DFT results

crystal & space group & functional & result \\
\hline
Ba2SnSTe2Se & Immm & r²SCAN & unit cell volume 474.9 Å³; number of atoms in the cell 14 \\
HfTiCr2N4 & P2/m & optB88-vdW & cell volume 78.37 Å³; number of formula units Z 1 \\